Ba6Re2ON6 (No. 148); r²SCAN; n(Ba 5p) per atom summed over filled states 5.9; DOS-weighted average of E − E_F over occupied Ba 5p states -14.28 eV; n(Re 5d) per atom summed over filled states 4.8; DOS-weighted average of E − E_F over occupied Re 5d states -4.96 eV; n(O 2p) per atom summed over filled states 5.3; DOS-weighted average of E − E_F over occupied O 2p states -4.13 eV
BaTl2 (P63/mmc); HSE06+SOC; intrinsic S at T = 300 K (DOS scattering model) 18 μV K⁻¹; intrinsic S at T = 600 K (DOS scattering model) 22 μV K⁻¹; intrinsic S at T = 900 K (DOS scattering model) 22 μV K⁻¹